PBEsol predicts that Mg2HfTiIr2Zn2 (space group #115) has a cell volume V of 124.8 Å³ and a number of atoms in the cell of 8.
PET-OMat-S (machine-learned potential) gives In5GaAs2Sb4 (space group #156) a cell volume V (Z = 1) of 399.1 Å³.
LDA gives Mg4SeTe3 (space group #65) a cell volume V (16 atoms) of 378.8 Å³.
SevenNet-l3i5 (machine-learned potential) gives InGaBAs3 (space group #156) a cell volume V of 131.8 Å³, a number of atoms in the cell of 6 and a volume per atom of 21.97 Å³.
r2SCAN gives Y3Ni6N (space group #6) a cell volume V of 1178 Å³ and a number of formula units Z of 8.
r2SCAN predicts that CuBe2 (space group Fd-3m) has a cell volume V (Z = 8) of 211.4 Å³ and a volume per atom of 8.810 Å³.
rev-vdW-DF2 gives ZrSe2 (space group #164) a cell volume V (Z = 1) of 76.93 Å³ and a volume per atom of 25.64 Å³.
PET-OMat-S (machine-learned potential) predicts that GaAl2BP4 (space group #160) has a cell volume V (hexagonal axes) of 445.2 Å³ and a number of formula units Z of 3.
PET-OMAD-S (machine-learned potential) predicts that beta-LiAlH4 has a cell volume V of 202.4 Å³, a number of atoms in the cell of 24 and a volume per atom of 8.434 Å³.
GFN1-xTB (tight binding) predicts that Pb7SeTe6 (space group #12) has a cell volume V of 823.4 Å³, a number of formula units Z of 2 and a volume per atom of 29.41 Å³.
r2SCAN gives ZrNbN3 (space group #161) a cell volume V (hexagonal axes) of 367.2 Å³ and a number of atoms in the cell of 30.
r2SCAN predicts that Ta4CN (space group #12) has a cell volume V (Z = 2) of 162.8 Å³ and a volume per atom of 13.57 Å³.
r2SCAN+rVV10 gives Tl2Cu2HfTe4 (space group #132) a cell volume V (Z = 2) of 523.8 Å³.
PBEsol gives rock-salt NiO (remark: doubtful) a cell volume V (8 atoms) of 68.82 Å³.
HSE06 predicts that HgZn5STe3Se2 (space group #6) has a cell volume V of 316.2 Å³, a number of formula units Z of 1 and a volume per atom of 26.35 Å³.
r2SCAN+D3(BJ)-ATM gives Ti2GeO6 (space group #136) a cell volume V of 180.1 Å³ and a number of atoms in the cell of 18.
r2SCAN predicts that Si3As4S12 (space group #195) has a cell volume V of 681.1 Å³ and a number of formula units Z of 1.
r2SCAN+rVV10 predicts that SrHfO3 (space group #62) has a cell volume V (Z = 4) of 270.8 Å³.
r2SCAN predicts that K2Cd3GeAs4 (space group #164) has a cell volume V (Z = 2) of 540.4 Å³.
r2SCAN predicts that γ′-V2O5 (space group #62) has a cell volume V (28 atoms) of 363.4 Å³.
PET-OMat-S (machine-learned potential) predicts that Ti5C2N3 (space group C2/m) has a cell volume V (20 atoms) of 196.8 Å³ and a volume per atom of 9.841 Å³.
PBE gives PtCo3Ge4 (space group #6) a cell volume V of 114.7 Å³, a number of atoms in the cell of 8 and a volume per atom of 14.33 Å³.
r2SCAN gives Cu2B2SeS3 (space group #5) a cell volume V of 235.5 Å³ and a number of atoms in the cell of 16.
LAK gives Sr2CaP2 (space group Cmc21) a cell volume V (20 atoms) of 607.8 Å³.